First-principles data

r2SCAN+rVV10 gives amorphous Si95Al5 oxynitride with 44% N (remark: a learned potential made the glass) an electronic dielectric constant of 3.00 and a static dielectric constant of 5.90.